Simulation summary

Ag₂ZnGeS₄ (Pmn2₁, no. 31), conduction electrons / r2SCAN+SOC / highest power factor over relaxation time (300 K) 1.7 ×10¹⁰ W/(m K² s) / highest power factor over relaxation time (600 K) 4.7 ×10¹⁰ W/(m K² s) / highest power factor over relaxation time (900 K) 10 ×10¹⁰ W/(m K² s)
Y7ScO12 (C2/c), holes / HSE06+SOC (remark: The holes are so heavy that they may hop rather than move in bands, which the calculation assumes) / highest power factor over relaxation time (300 K) 14 ×10¹⁰ W/(m K² s) / highest power factor over relaxation time (600 K) 16 ×10¹⁰ W/(m K² s) / highest power factor over relaxation time (900 K) 16 ×10¹⁰ W/(m K² s)